Computed values

Compound; Space group; Case; Theory; Remark; Formation energy [eV]
MoTaS2Se2; P-6m2, No. 187; neutral point defect Ta(i), 24-atom cell, from the pure elements; SCAN; doubtful: it includes the strain energy of another functional's geometry; 0.6